DFT results

Compound & Symmetry & Case & Functional & Remark & ΔE$_f$ [eV per atom] & experimental value \\
\hline
VNi$_7$ & I4/mmm, No. 139 & - & r²SCAN & - & -0.08 & - \\
KAuF$_6$ & R-3, No. 148 & - & BEEF-vdW & - & -1.61 & - \\
Al$_5$Ge$_3$ & Pmma, No. 51 & - & r²SCAN & - & 0.04 & - \\
C$_5$H$_4$N$_2$O$_5$Pb & P2$_1$/c, No. 14 & - & r2SCAN+rVV10 & - & -0.73 & - \\
Sc$_2$NiAl$_8$ & P4/mmm, No. 123 & - & MACE-MPA-0 (machine-learned potential) & - & -0.47 & - \\
Fe2CoPt & I4/mmm & - & GGA-PBEsol & - & -0.07 & - \\
SnWSSe$_3$ & P3m1, No. 156 & - & rev-vdW-DF2 & - & -0.22 & - \\
NdWO$_4$Cl & C2/m, No. 12 & - & r²SCAN & - & -2.82 & - \\
Cu$_3$SbS$_4$ & P-43m, No. 215 & - & r²SCAN & - & -0.31 & Cu3SbS4 (I-42m): formation enthalpy = -200 kJ/mol (298 K, EMF) \\
NiBe2Al4 & Cmcm & - & r²SCAN & - & -0.15 & - \\
In$_2$Cu$_2$BiSb & P-4m2, No. 115 & - & LDA & - & 0.12 & - \\
SnSe$_2$ & I-42d, No. 122 & - & GGA-PBEsol & doubtful: it relaxed to a cell whose proportions differ from the given one's by over 8% & -0.27 & SnSe2 (P-3m1): formation enthalpy = -124.7 kJ/mol, or -0.4308 eV/atom (298 K) \\
ZnScNb$_2$N$_5$ & Pnma, No. 62 & - & r²SCAN & - & -1.09 & - \\
C$_{11}$H$_{10}$O$_2$ & P-1, No. 2 & - & r2SCAN+rVV10 & - & -0.20 & - \\
La$_2$Rh$_4$PdSb$_3$ & P-4m2, No. 115 & - & r²SCAN & - & -0.86 & - \\
GaAlS3 & Cmc21 & - & r2SCAN+rVV10 & - & -1.03 & - \\
NiSnP & P2$_1$/c, No. 14 & - & r²SCAN & - & -0.29 & - \\
K$_2$NaTa$_3$O$_9$ & P-3m1, No. 164 & - & GGA-PBEsol & - & -2.73 & - \\
SrCaAgAu & Amm2, No. 38 & - & r²SCAN & - & -0.56 & - \\
orthorhombic intermetallic Lu2NiIrAl4 & Amm2, no. 38 & (1+1) SL & GGA-PBEsol & - & -0.74 & - \\
Mg$_4$HfRu$_6$As$_6$ & Im-3m, No. 229 & - & r²SCAN & - & -0.39 & - \\
ScPoAt & Pmmn, No. 59 & - & r2SCAN+rVV10 & - & -1.13 & - \\
MnPSe$_3$ & R-3, No. 148 & - & MS2 & - & -0.38 & - \\
SnBiTe$_3$ & P2$_1$/m, No. 11 & - & HSE & doubtful: it includes the strain energy of another functional's geometry & -0.19 & - \\
BaSr$_2$Mn$_4$Hg$_2$As$_4$ & Cmmm, No. 65 & - & r²SCAN & - & -0.83 & - \\
KHfS$_2$ & R-3m, No. 166 & - & HSE & doubtful: it includes the strain energy of another functional's geometry & -1.58 & - \\
AcFe$_2$RhO$_6$(O$_2$) & P2/m, No. 10 & - & r2SCAN+U & - & -1.62 & - \\
Pd4Ag2ZnHg & Pmma & 2 + 2 superlattice & SOGGA11 & - & -0.23 & - \\
monoclinic B$_2$S$_3$ & - & - & PET-OMat (a learned potential that was trained on PBE), at its own relaxed structure and not DFT's & - & -0.42 & formation enthalpy = -0.523 eV/atom (298.15 K, crystalline) \\
ordered Cd$_{0.25}$Zn$_{0.75}$SiAs$_2$ & P-4, No. 81 & - & r2SCANh & - & -0.27 & - \\
LaZnGa & P6$_3$/mmc, No. 194 & - & AM05 & - & -0.52 & - \\
PbSnSb2Te2 & P3m1 & - & r2SCAN+rVV10 & - & -0.22 & - \\